crystal & symmetry & theory & result \\
\hline
LiTl$_2$Pu$_3$O$_{12}$ & No. 166 & r2SCAN shifted to the HSE06 gap & long-wavelength refractive index 2.30; ion-clamped dielectric constant 5.27; refractive index n (λ = 589 nm) 2.50; long-wavelength birefringence 0.178; optical anisotropy Δn (589 nm) 0.359; energy at which direct absorption first reaches 1 per micrometre 2.71 eV \\
SrReF$_6$ & No. 225 & r2SCAN shifted to the HSE06 gap & long-wavelength refractive index 1.41; ion-clamped dielectric constant 1.97; refractive index n (λ = 589 nm) 1.41; ν$_d$ 65; energy at which direct absorption first reaches 1 per micrometre 4.27 eV; calculated absorption onset energy minus bandgap 0.17 eV \\
LiPb$_2$Br$_4$Cl & No. 12 & r2SCAN+rVV10 shifted to the HSE06 gap & long-wavelength refractive index 2.26; ion-clamped dielectric constant 5.12; refractive index n (λ = 589 nm) 2.37; long-wavelength birefringence 0.044; optical anisotropy Δn (589 nm) 0.050; ν$_d$ 17 \\
C20H32Cl2MnN4O12 & P-1 & r2SCAN+rVV10 shifted to the HSE06 gap & long-wavelength refractive index 1.78; ion-clamped dielectric constant 3.18; refractive index n (λ = 589 nm) 1.86; long-wavelength birefringence 0.588; optical anisotropy Δn (589 nm) 0.723; energy at which direct absorption first reaches 1 per micrometre 2.83 eV \\
C$_{12}$H$_{19}$BiN$_2$O$_4$S & No. 7 & r2SCAN shifted to the HSE06 gap + spin-orbit coupling & long-wavelength refractive index 1.69; ion-clamped dielectric constant 2.86; refractive index n (λ = 589 nm) 1.73; long-wavelength birefringence 0.101; optical anisotropy Δn (589 nm) 0.116; ν$_d$ 28 \\
BaYCuTeS$_2$ & No. 63 & r2SCAN+rVV10 shifted to the HSE06 gap & long-wavelength refractive index 2.52; ion-clamped dielectric constant 6.33; refractive index n (λ = 589 nm) 2.73; long-wavelength birefringence 0.082; optical anisotropy Δn (589 nm) 0.103; energy at which direct absorption first reaches 1 per micrometre 2.42 eV \\
Ca$_3$ZnAl$_4$O$_{10}$ & No. 29 & r2SCAN shifted to the HSE06 gap & long-wavelength refractive index 1.67; ion-clamped dielectric constant 2.80; refractive index n (λ = 589 nm) 1.69; long-wavelength birefringence 0.007; optical anisotropy Δn (589 nm) 0.007; ν$_d$ 54 \\
AgAs$_2$O$_6$ & No. 12 & r2SCAN shifted to the HSE06 gap & long-wavelength refractive index 2.50; ion-clamped dielectric constant 6.23; refractive index n (λ = 589 nm) 4.01; long-wavelength birefringence 0.814; optical anisotropy Δn (589 nm) 2.481; energy at which direct absorption first reaches 1 per micrometre 2.01 eV \\
C$_{16}$H$_{10}$ClNO$_2$ & No. 2 & r2SCAN+rVV10 shifted to the HSE06 gap & long-wavelength refractive index 1.88; ion-clamped dielectric constant 3.55; refractive index n (λ = 589 nm) 1.97; long-wavelength birefringence 0.483; optical anisotropy Δn (589 nm) 0.580; ν$_d$ 12 \\
Gd$_3$UO$_4$Br$_4$ & No. 38 & r2SCAN+rVV10 shifted to the HSE06 gap & long-wavelength refractive index 2.09; ion-clamped dielectric constant 4.38; refractive index n (λ = 589 nm) 2.23; long-wavelength birefringence 0.119; optical anisotropy Δn (589 nm) 0.225; energy at which direct absorption first reaches 1 per micrometre 2.32 eV \\
ZnPtF$_6$ & No. 163 & r2SCAN shifted to the HSE06 gap & long-wavelength refractive index 1.73; ion-clamped dielectric constant 2.98; refractive index n (λ = 589 nm) 1.76; long-wavelength birefringence 0.021; optical anisotropy Δn (589 nm) 0.024; ν$_d$ 34 \\
C6H14Cl2CuN6O4 & P21/c & r2SCAN+rVV10 shifted to the HSE06 gap & long-wavelength refractive index 1.66; ion-clamped dielectric constant 2.77; refractive index n (λ = 589 nm) 1.69; long-wavelength birefringence 0.130; optical anisotropy Δn (589 nm) 0.130; ν$_d$ 40 \\
C$_{16}$H$_{36}$N$_4$NiO$_4$P$_2$S$_4$ & No. 2 & r2SCAN+rVV10 shifted to the HSE06 gap & long-wavelength refractive index 1.68; ion-clamped dielectric constant 2.84; refractive index n (λ = 589 nm) 1.71; long-wavelength birefringence 0.180; optical anisotropy Δn (589 nm) 0.204; ν$_d$ 34 \\
Rb4I2BrCl & P2/m & r2SCAN shifted to the HSE06 gap + spin-orbit coupling & long-wavelength refractive index 1.65; ion-clamped dielectric constant 2.72; refractive index n (λ = 589 nm) 1.68; long-wavelength birefringence 0.005; optical anisotropy Δn (589 nm) 0.006; ν$_d$ 31 \\
Cs2CeBr2Cl4 & I4/mmm & r2SCAN+rVV10 shifted to the HSE06 gap & long-wavelength refractive index 1.82; ion-clamped dielectric constant 3.32; refractive index n (λ = 589 nm) 1.89; long-wavelength birefringence 0.055; optical anisotropy Δn (589 nm) 0.083; ν$_d$ 13 \\
Tl$_3$SeBr & No. 12 & r2SCAN+rVV10 shifted to the HSE06 gap & long-wavelength refractive index 3.06; ion-clamped dielectric constant 9.34; refractive index n (λ = 589 nm) 3.56; long-wavelength birefringence 0.277; optical anisotropy Δn (589 nm) 0.267; energy at which direct absorption first reaches 1 per micrometre 1.36 eV \\
CsSr$_2$TaO$_5$ & No. 71 & r2SCAN shifted to the HSE06 gap & long-wavelength refractive index 1.92; ion-clamped dielectric constant 3.71; refractive index n (λ = 589 nm) 1.96; long-wavelength birefringence 0.068; optical anisotropy Δn (589 nm) 0.073; ν$_d$ 35 \\
MgFe$_3$O(PO$_4$)$_3$ & No. 11 & r2SCAN+U shifted to the HSE06 gap & long-wavelength refractive index 1.82; ion-clamped dielectric constant 3.32; refractive index n (λ = 589 nm) 1.88; long-wavelength birefringence 0.053; optical anisotropy Δn (589 nm) 0.065; ν$_d$ 19 \\
RaWN$_3$ & No. 12 & r2SCAN shifted to the HSE06 gap & long-wavelength refractive index 2.72; ion-clamped dielectric constant 7.42; refractive index n (λ = 589 nm) 3.32; long-wavelength birefringence 0.694; optical anisotropy Δn (589 nm) 1.358; energy at which direct absorption first reaches 1 per micrometre 2.16 eV \\
MgV$_4$O$_8$ & No. 5 & r2SCAN+U shifted to the HSE06 gap & long-wavelength refractive index 2.30; ion-clamped dielectric constant 5.31; refractive index n (λ = 589 nm) 3.02; long-wavelength birefringence 0.233; optical anisotropy Δn (589 nm) 0.715; energy at which direct absorption first reaches 1 per micrometre 2.09 eV \\
NaVH$_3$BP$_2$O$_{10}$ & No. 15 & r2SCAN+U shifted to the HSE06 gap & long-wavelength refractive index 1.63; ion-clamped dielectric constant 2.66; refractive index n (λ = 589 nm) 1.65; long-wavelength birefringence 0.052; optical anisotropy Δn (589 nm) 0.055; ν$_d$ 60 \\
BaGa$_2$O(BO$_3$)$_2$ & No. 155 & r2SCAN shifted to the HSE06 gap & long-wavelength refractive index 1.58; ion-clamped dielectric constant 2.49; refractive index n (λ = 589 nm) 1.59; long-wavelength birefringence 0.017; optical anisotropy Δn (589 nm) 0.018; ν$_d$ 59 \\
ZrTe$_6$Cl$_6$ & No. 57 & r2SCAN+rVV10 shifted to the HSE06 gap & long-wavelength refractive index 2.77; ion-clamped dielectric constant 7.65; refractive index n (λ = 589 nm) 3.05; long-wavelength birefringence 0.444; optical anisotropy Δn (589 nm) 0.452; energy at which direct absorption first reaches 1 per micrometre 1.92 eV \\
Cu$_2$Pd$_3$O$_8$ & No. 12 & r2SCAN shifted to the HSE06 gap & long-wavelength refractive index 2.91; ion-clamped dielectric constant 8.49; refractive index n (λ = 589 nm) 3.32; long-wavelength birefringence 0.235; optical anisotropy Δn (589 nm) 0.371; energy at which direct absorption first reaches 1 per micrometre 2.36 eV \\